Calculated properties

3R-MoSSe (space group R3m) was studied in r2SCAN+D3(BJ), where its volume of the conventional unit cell (hexagonal axes, Z = 3) equals 171.1 Å³.

Within DFT (r2SCAN), FeRuIrGe (space group P4/nmm, tetragonal) is found to have a unit cell volume of 108.7 Å³, a number of atoms in the cell of 8 and a volume per atom of 13.59 Å³.

SnGeSe2 (space group R-3m, rhombohedral) was studied in DFT (PBEsol), where its unit cell volume (hexagonal axes) equals 571.9 Å³, its number of formula units Z equals 6 and its volume per atom equals 23.83 Å³.

Within DFT (r2SCAN), RbAgTe (space group P4/nmm, tetragonal) is found to have a unit cell volume of 198.6 Å³ and a number of formula units Z of 2.

Within MACE-MPA-0 (machine-learned potential), ordered BaScAs0.5P0.5 (space group Imma, orthorhombic) is found to have a volume of the unit cell of 797.8 Å³ and a number of atoms in the cell of 24.

Ti6Ga2C (space group P4/mmm, tetragonal) was studied in DFT (r2SCAN), where its unit-cell volume (Z = 1) equals 136.4 Å³.

Within DFT (LDA), HfOsSi (space group P-62m, hexagonal) is found to have a unit cell volume (9 atoms) of 136.8 Å³.

Within MACE-MPA-0+D3(BJ) (machine-learned potential), Li2TeI6 (space group P-31m) is found to have a conventional cell volume of 312.0 Å³ and a number of atoms in the cell of 9.